Zr2N2Po [P6_3/mmc, No. 194]; HSE06; density: 8.11 g/cm³; energy above competing phases: 66 meV/atom
amorphous Si55Y45 oxynitride with 12% N; a learned potential; density: 3.805 g/cm³; number density: 74.852 atoms/nm³; mean coordination of the cations: 5.189
CaCdGe [P-62m, No. 189]; r²SCAN; density: 5.43 g/cm³; energy above competing phases: -63 meV/atom; cohesive energy: 2.93 eV/atom; states at Fermi level: 0.04 per eV per atom
Ce5GeSb3 [P63/mcm]; r²SCAN; density: 7.12 g/cm³; energy above competing phases: 33 meV/atom; cohesive energy: 4.65 eV/atom